DFT results

formula  space group  method  remark  total spin moment per formula unit [μB]
LaHBr2  P63/mmc  optB86b-vdW  -  0.00
Mg5P2Te2  P-3m1  r²SCAN+rVV10  -  0.00
CsCo2(PO4)2  I222  r2SCAN  -  0.00
Fe3Co3Ni2  Immm  PBEsol  -  14.39
Sr3CdCrO6  R-3c  PBE+U  -  0.00
Ac6PtI10  P-1  r²SCAN+rVV10  -  0.00
Sm6Cu16Al7  Fm-3m  r2SCAN  4f moments left out  0.00
CrCo4Ga3  P4/mmm  LDA  other calculations of this phase find no net moment  3.23
B2OS2  R-3m  rev-vdW-DF2  -  0.00
MgCdSe2  I-42d  r²SCAN+rVV10  -  0.00
KMnHO  Cc  r²SCAN+rVV10  -  0.00
Re2O5F  P4/mmm  r2SCAN  -  0.00
LaAuGa  P-6m2  r2SCAN  -  0.00
Ba6Sr4La2Cu3O6N6  Immm  PBEsol  -  0.00
Pd6Ga2B  Fm-3m  PBEsol  -  0.00
Cs2Cd2Te3  P41212  r²SCAN+rVV10  -  0.00